| Compound | Symmetry | Theory | Result |
|---|---|---|---|
| MnTi4S8 | C2/m | DFT (r2SCAN) | resistivity times mean free path along worst axis 100 ×10⁻¹⁶ Ω m²; spin polarisation of current -50 % |
| ScZn2Si | P4/mmm | DFT (r2SCAN) | resistivity times mean free path along worst axis 16.0 ×10⁻¹⁶ Ω m² |